compound	space group	case	functional	remark	result
crystalline Mo3HfN4 on amorphous HfO2 with 4.5 O/nm² between them	-	-	r2SCAN with HSE06 band edges	a learned potential made the glass; doubtful	p-type barrier height 3.077 eV
rubidium magnesium iodide (RbMgI3)	#62	-	r2SCAN+rVV10	-	volume per atom 37.0 A^3/atom
zinc(II) selenide (ZnSe)	#225	electrons in the conduction band	HSE06 with spin–orbit coupling	-	thermoelectric power (TEP) at 600 K with doping of 1e+18 per cubic centimetre 47 μV K⁻¹; thermoelectric power (TEP) at 600 K with doping of 1e+19 per cubic centimetre 45 μV K⁻¹; thermoelectric power (TEP) at 600 K with doping of 1e+20 per cubic centimetre 24 μV K⁻¹
LiCa5Mg9P9S	#156	-	HSE06	-	volume per atom 21.3 A^3/atom
La5Zn	P4/mmm	-	r2SCAN	-	Drude plasma energy ħΩ_p 3.07 eV; rms electron group velocity at EF 3.40 ×10⁵ m/s; ρ0 × λ 18.9 ×10⁻¹⁶ Ω m²; lowest free-carrier plasma energy 2.07 eV; maximum Drude plasma frequency 3.46 eV; best-axis ρλ 15.3 ×10⁻¹⁶ Ω m²
C11H9CdN7O4	P-1	-	r2SCAN with spin–orbit coupling	-	SOC-induced valence-band spin splitting 0.00 meV; spin-splitting parameter α of the valence band 0.00 eV Å; conduction-band spin splitting 0.00 meV; spin-splitting coefficient αCB 0.00 eV Å
B2CTe	#122	at 5 GPa	mTASK	-	calculated Eg (direct) 0.745 eV
CaSiTeO6	#149	electrons in the conduction band	r2SCAN with spin–orbit coupling	-	peak relaxation-time-normalized power factor at 300 K 3.2 ×10¹⁰ W/(m K² s); peak relaxation-time-normalized power factor at 600 K 8.5 ×10¹⁰ W/(m K² s); peak relaxation-time-normalized power factor at 900 K 14 ×10¹⁰ W/(m K² s)
amorphous Al2O3	-	interstitial Fe, mean over sites	r2SCAN	the same calculation in HSE06 failed its lab check; a learned potential made the glass	(+3/+2) triple donor level above the valence band 0.51 eV; (+2/+1) double donor level above the valence band 2.61 eV; (+1/0) donor level above the valence band 3.83 eV
In0.3125Ga0.6875As0.75Sb0.25/AlAs1−xSbx (x = 0.875) heterojunction (substrate: InP(001))	-	-	HSE06 with spin–orbit coupling	-	ΔEc (second layer relative to the first layer) 0.742 eV; ΔEv (first layer relative to the second layer) -0.0606 eV; calculated bandgap of the first layer 0.495 eV; calculated bandgap of the second layer 1.18 eV
Ti3Fe2Ga3	#189	-	r2SCAN	-	unscreened intraband plasma energy 3.53 eV; unscreened plasma energy (minimum over polarisation directions) 2.64 eV; lowest plasmon excitation energy 16.22 eV; plasmonic FOM (−Re ε/Im ε) at 633 nm 0.05; total solar absorptance of an opaque surface 41 %; visible light transmittance of a 10 nm film 21 %
Cs2HgAsBr6	#225	-	G0W0 from r2SCAN	-	G0W0 band narrowing at the Fermi level (r2SCAN starting point) -3 %; width of the occupied bands in r²SCAN-based single-shot GW 7.37 eV; G0W0 quasiparticle weight at the Fermi level (r2SCAN starting point) 0.684